Compound  Symmetry  Theory  Remark  Net moment per formula unit [μB]
CuFeS2O8  C2/m  DFT-PBEsol  another spin order may be lower  4.59
Ru6CoNi3  P4mm  DFT-r2SCAN  doubtful; another spin order may be lower  4.61
Mn2AuZn  P4/mmm  DFT-r2SCAN  -  0.00
L12 CrNi3  -  DFT-PBEsol  -  2.15
Cu2O(SO4)  I41/amd  r2SCAN+U  -  0.00
ZnInSbTe  R3m  r2SCAN+rVV10  -  0.00
MnCoNi4Al4  P4mm  DFT-PBEsol  another spin order may be lower  4.53
Ti5Al2CN2  R-3m  DFT-r2SCAN  -  0.00